Calculated properties

Compound & Symmetry & System & Method & Electronic permittivity, as AMSET was given it \\
\hline
PbSn$_{11}$N$_{16}$ & P$\bar{4}$m2 & temperature: 300, bands: hse06, carriers: electrons, doping: 19 & perturbation theory (r2SCAN) & 8.0 \\
rhombohedral barium metatitanate & - & temperature: 300, bands: hse06, carriers: holes, doping: 19 & perturbation theory (r2SCAN) & 5.3 \\
trithorium tetraphosphide & I$\bar{4}$3d & - & perturbation theory (r2SCAN) & 18.8 \\
HgZn$_{4}$Te$_{5}$ & Imm2 & temperature: 300, bands: hse06, carriers: electrons, doping: 19 & perturbation theory (r2SCAN) & 8.7 \\
yttrium selenide fluoride & P$\bar{6}$m2 & temperature: 300, bands: hse06, carriers: holes, doping: 19 & perturbation theory (r2SCAN) & 5.9 \\
AlPN$_{2}$ & Cc & temperature: 300, bands: hse06, carriers: holes, doping: 19 & perturbation theory (r2SCAN) & 4.4 \\